Simulation summary

At the r2SCAN+rVV10 level, NiCa (P6_3/mmc) shows a spectral extent of optical hyperbolicity of 0.00 eV and a mean imaginary part of the interband dielectric function from 800 to 2500 nm of 21.

According to r2SCAN, SnGa2AuSr (Imm2) has a spectral extent of optical hyperbolicity of 0.00 eV and a mean imaginary part of the interband dielectric function from 800 to 2500 nm of 37.

At the r2SCAN+rVV10 level, P2H4I3 (C2/c) shows a spectral extent of optical hyperbolicity of 2.26 eV and a mean imaginary part of the interband dielectric function from 800 to 2500 nm of 3.1.

At the r2SCAN level, Zn4AuPd2 (I4/mmm) shows a spectral extent of optical hyperbolicity of 0.00 eV and a mean imaginary part of the interband dielectric function from 800 to 2500 nm of 45.

According to r2SCAN, CuPtLa2 (Pmc2_1) has a spectral extent of optical hyperbolicity of 0.00 eV and a mean imaginary part of the interband dielectric function from 800 to 2500 nm of 41.